With r2SCAN, we obtain for P on the Si site (P_Si) in sinoite (Si2N2O) a charge-state transition level (+1/-1) referenced to the VBM of 3.96 eV.
Calculations on F on the O site (F_O) in double perovskite TaScSr2O6 (P2_1/c) (Wyck. 4e, frac. coords [0.2, 0.01, 0.26]) with HSE06 (remark: further charges may be stable) yield a charge-state transition level (+1/0) referenced to the VBM of 5.09 eV and a charge-state transition level (+1/0) under the CBM of 0.00 eV.
With r2SCAN, we obtain for Sn2IrNiMg2Li2 (P-4m2) an absorptive part of the interband relative permittivity at 3 eV of 11 and an absorptive part of the interband relative permittivity at 5 eV of 8.2.
With PBEsol, we obtain for SnZnAg (P6_3mc) (remark: without LO-TO splitting) a highest-frequency Γ mode without LO–TO splitting of 175 cm-1.
With r2SCAN shifted to the HSE06 gap, we obtain for TaAuS3 (Pnma) a calculated optical absorption onset relative to Eg of 0.01 eV, a direct optical absorption onset E_onset at 10 μm⁻¹ of 1.50 eV, an α at 589 nm (direct transitions only) of 12 per μm and an ideal solar cell efficiency η (thickness L = 0.5 μm, direct absorption) of 30.5 %.
Calculations on VTe (P4/nmm) with r2SCAN+rVV10 yield an electron effective mass in the ab plane of 2.5 m_0 and a me* along c of 8.6 m_0.
Calculations on TlPb2BrCl4 (C2/m) with r2SCAN+rVV10 yield a Br 4p electron count per atom (filled states) of 5.5, a mean energy of the filled bromine 4p states measured from the valence band edge of -1.11 eV, a Cl 3p electron count per atom (filled states) of 5.4 and a mean energy of the filled chlorine 3p states measured from the valence band edge of -2.13 eV.
Calculations on Ba2AgSb (Fm-3m) with r2SCAN yield a lowest ω_opt(Γ) (< 0 if imaginary) of 56.30 cm-1, an average lattice thermal conductivity at 300 K of 1.179 W m⁻¹ K⁻¹ and a lattice thermal conductivity (κxx + κyy + κzz)/3 at 300 K with one isotope per element of 1.183 W m⁻¹ K⁻¹.
Calculations on SrY3Se4 (Cmmm) with r2SCAN+rVV10 yield a reflectivity (450 nm) of 5 %, a reflectivity (550 nm) of 34 %, a reflectivity (633 nm) of 61 % and a reflectivity (650 nm) of 65 %.
With r2SCAN+rVV10, we obtain for AgSO3F (C2/m) a formation energy relative to the convex hull of 20 meV atom⁻¹, a cohesion energy of 3.91 eV/atom and a mass per unit volume of 4.21 g/cm^3.
With r2SCAN + SOC, we obtain for electrons in Ga8SbAs7 (F-43m) (remark: The undoped crystal's own electrons and holes change the coefficient by 10 μV/K or more up to 10¹⁸ per cm³ at 900 K, and the second set's often at heavier doping and lower temperature too. Those values hang on the gap, and on giving electrons and holes the same relaxation time. r2SCAN usually makes a gap too narrow. HSE06 gives these bands a gap of 0.83 eV) a thermopower at 900 K for a doping level of 1e+18 cm⁻³ of -216 uV/K and a thermopower at 900 K for a doping level of 1e+19 cm⁻³ of -148 uV/K.
With PBEsol, we obtain for Al2BAs3 (Imm2) (+0.5% biaxial strain parallel to (100)) an E(ε) − E(0) of 0.609 meV atom⁻¹ and a mean in-plane normal stress in the tension-positive convention of 1.026 GPa.
With r2SCAN, we obtain for TeOF2 (P2_1) an average Bader volume of Te of 16.6 Å³, an average Bader volume of O of 14.5 Å³ and an average Bader volume of F of 15.1 Å³.
Calculations on NbSn2TiSe8 (P3m1) (-2% biaxial strain parallel to (0001)) with r2SCAN+D3(BJ) yield a volume of 23 Å^3/atom.
Calculations on La2B8O15 (P2/c) with r2SCAN yield a Vzz at the La nucleus of -11.3 ×10²¹ V/m², an asymmetry parameter η of the La EFG tensor of 0.73, a modulus of the lanthanum nuclear quadrupole coupling e²Qq/h of 56.4 MHz and a La NQR frequency ν_NQR (highest line) of 11.4 MHz.
Calculations on VTa2Te6 (C2/m) with r2SCAN+rVV10 yield a resistivity × MFP, worst axis of 384 ×10⁻¹⁶ Ω m².
Calculations on Pb4SeTe3 (P4/mmm) (-3% biaxial strain parallel to (110)) with GFN1-xTB (tight binding) yield an E(ε) − E(0) of 52.53 meV atom⁻¹ and a mean in-plane normal stress in the tension-positive convention of -10.39 GPa.
Calculations on AgTaWMo (Pm) with r2SCAN+rVV10 yield a ΔHf of 0.3 eV/atom.
With HSE06, we obtain for Sr3GeO5 (P4/ncc) a calculated E_gap of 4.6 eV.
Calculations on Pd4Sc4Y5 (I4/m) with r2SCAN yield a Vzz at the Sc nucleus of 1.96 ×10²¹ V/m², an asymmetry parameter η of the Sc EFG tensor of 0.08, a modulus of the scandium nuclear quadrupole coupling e²Qq/h of 10.4 MHz, a Sc NQR frequency ν_NQR (highest line) of 2.23 MHz, a Vzz at the Pd nucleus of -9.87 ×10²¹ V/m² and an asymmetry parameter η of the Pd EFG tensor of 0.94.
Calculations on UCeNa2Te4 (P2/m) with r2SCAN+rVV10 yield a volume of 33 Å^3/atom.
With r2SCAN, we obtain for Cu3MgY4 (Pmmm) an Y 4d electron count per atom (filled states) of 2.3, a normalized first moment of the occupied Y 4d projected density of states about EF of -1.74 eV, a Cu 3d electron count per atom (filled states) of 9.7 and a normalized first moment of the occupied Cu 3d projected density of states about EF of -3.06 eV.
With r2SCAN, we obtain for Rh2V3Ta3 (R32) an electronic density of states at the Fermi level N(EF) of 0.47 per eV per atom.
Calculations on a (010) slab of HfCaS3 (Pnma) (top layer S, then Hf, from the bulk band edges) with HSE06 yield a surface IP of 6.8 eV.